Calculated properties

| Formula | Space group | Theory | Result |
|---|---|---|---|
| Bi2Cu(SeO3)4 | P21/c | r2SCAN | elastic stiffness C44 27.2 GPa; elastic stiffness C55 25.6 GPa; elastic stiffness C66 17.8 GPa; elastic stiffness C15 0.1 GPa; elastic stiffness C25 0.7 GPa; elastic stiffness C35 8.5 GPa |
| TiFePt6 | P4/mmm | r2SCAN | elastic stiffness C11 359 GPa; elastic stiffness C12 202 GPa; elastic stiffness C13 202 GPa; elastic stiffness C33 357 GPa; elastic stiffness C44 129 GPa; elastic stiffness C66 131 GPa |
| ZrCoIr2 intermetallic | P4/mmm | r2SCAN | elastic stiffness C11 285 GPa; elastic stiffness C12 170 GPa; elastic stiffness C13 201 GPa; elastic stiffness C33 340 GPa; elastic stiffness C44 134 GPa; elastic stiffness C66 170 GPa |
| Rh2In2Ga intermetallic | Immm | r2SCAN | elastic stiffness C11 213 GPa; elastic stiffness C12 102 GPa; elastic stiffness C13 116 GPa; elastic stiffness C22 253 GPa; elastic stiffness C23 79.1 GPa; elastic stiffness C33 170 GPa |
| lithium rhodium hydride (Li4RhH5) | I4/mmm | r2SCAN | elastic stiffness C11 77.4 GPa; elastic stiffness C12 23.6 GPa; elastic stiffness C13 36.7 GPa; elastic stiffness C33 118 GPa; elastic stiffness C44 47.6 GPa; elastic stiffness C66 34.1 GPa |
| O8 P2 Sr1 Zr1 | C2/m | r2SCAN | elastic stiffness C44 58.4 GPa; elastic stiffness C55 38.0 GPa; elastic stiffness C66 38.7 GPa; elastic stiffness C15 -15.6 GPa; elastic stiffness C25 -23.0 GPa; elastic stiffness C35 -9.2 GPa |
| NaVSi2O6 | C2/c | r²SCAN+U | elastic stiffness C44 69.4 GPa; elastic stiffness C55 52.1 GPa; elastic stiffness C66 99.4 GPa; elastic stiffness C15 12.4 GPa; elastic stiffness C25 15.1 GPa; elastic stiffness C35 15.7 GPa |
| magnesium palladium platinum boride (MgPd2PtB) | P4/mmm | r2SCAN | elastic stiffness C11 267 GPa; elastic stiffness C12 104 GPa; elastic stiffness C13 102 GPa; elastic stiffness C33 343 GPa; elastic stiffness C44 5.6 GPa; elastic stiffness C66 17.4 GPa |
| aluminum tin selenide (Al4SnSe7) | Pc | r²SCAN+rVV10 | elastic stiffness C46 0.2 GPa |
| N1 Si6 V10 | P-31m | r2SCAN | elastic stiffness C11 412 GPa; elastic stiffness C12 133 GPa; elastic stiffness C13 111 GPa; elastic stiffness C33 393 GPa; elastic stiffness C44 142 GPa; elastic stiffness C15 8.9 GPa |
| As1 Se6 Y3 | Cmc21 | r²SCAN+rVV10 | elastic stiffness C44 19.8 GPa; elastic stiffness C55 20.9 GPa; elastic stiffness C66 19.3 GPa |
| As2 O7 Sr1 Zn1 | P21/c | r2SCAN | elastic stiffness C46 -9.0 GPa |
| Ca4AgAuN2 | Amm2 | r2SCAN | elastic stiffness C44 28.7 GPa; elastic stiffness C55 36.6 GPa; elastic stiffness C66 32.5 GPa |
| lithium samarium germanide (Li8Sm7Ge10) | Cmmm | r2SCAN | elastic stiffness C44 56.3 GPa; elastic stiffness C55 69.5 GPa; elastic stiffness C66 43.0 GPa |
| Sr4Pd5PtP6 | Immm | r2SCAN | elastic stiffness C11 170 GPa; elastic stiffness C12 64.7 GPa; elastic stiffness C13 76.7 GPa; elastic stiffness C22 147 GPa; elastic stiffness C23 69.3 GPa; elastic stiffness C33 193 GPa |
| lanthanum iron carbide (La7Fe4C9) | C2/m | r2SCAN | elastic stiffness C46 -4.5 GPa |
| strontium lanthanum silicide (Sr3LaSi8) | P-4m2 | r2SCAN | elastic stiffness C11 104 GPa; elastic stiffness C12 39.8 GPa; elastic stiffness C13 31.0 GPa; elastic stiffness C33 177 GPa; elastic stiffness C44 47.6 GPa; elastic stiffness C66 43.5 GPa |
| strontium yttrium scandium telluride (SrYScTe4) | P2/m | r²SCAN+rVV10 | elastic stiffness C46 7.8 GPa |
| B2 Ir1 N2 Rh1 Y2 | P-4m2 | r2SCAN | elastic stiffness C11 300 GPa; elastic stiffness C12 144 GPa; elastic stiffness C13 163 GPa; elastic stiffness C33 384 GPa; elastic stiffness C44 103 GPa; elastic stiffness C66 142 GPa |
| Na2Sn(OH)6 | R-3 | r²SCAN+rVV10 | elastic stiffness C11 84.2 GPa; elastic stiffness C12 26.9 GPa; elastic stiffness C13 11.6 GPa; elastic stiffness C33 68.5 GPa; elastic stiffness C44 17.4 GPa; elastic stiffness C14 0.1 GPa |
| gallium bismuthide | P21/m | r²SCAN+rVV10 | elastic stiffness C44 0.6 GPa; elastic stiffness C55 8.5 GPa; elastic stiffness C66 1.7 GPa; elastic stiffness C15 0.0 GPa; elastic stiffness C25 0.1 GPa; elastic stiffness C35 0.1 GPa |
| Ru2AuZn9 | P4/mmm | r2SCAN | elastic stiffness C11 175 GPa; elastic stiffness C12 135 GPa; elastic stiffness C13 110 GPa; elastic stiffness C33 188 GPa; elastic stiffness C44 59.8 GPa; elastic stiffness C66 85.1 GPa |
| Ba2 Nb1 O1 S3 | Immm | r2SCAN | elastic stiffness C11 191 GPa; elastic stiffness C12 51.9 GPa; elastic stiffness C13 34.7 GPa; elastic stiffness C22 144 GPa; elastic stiffness C23 23.4 GPa; elastic stiffness C33 128 GPa |
| C8H8Cu2N8 | P21/c | r²SCAN+rVV10 | elastic stiffness C44 13.4 GPa; elastic stiffness C55 26.7 GPa; elastic stiffness C66 9.6 GPa; elastic stiffness C15 20.9 GPa; elastic stiffness C25 -4.6 GPa; elastic stiffness C35 16.2 GPa |